Compound & Method & Remark & Thermopower at 300 K [μV/K] \\
\hline
a-Ni-Pt-B-P (31 at.% Pt, 18 at.% B and 7 at.% P, balance Ni) & r2SCAN & a learned potential made the glass; not converged & -0.4 \\
a-Mo-Ti-Al (26 at.% Ti and 13 at.% Al, balance Mo) & r2SCAN & a learned potential made the glass; some cells are partly ordered; not converged & 2.6 \\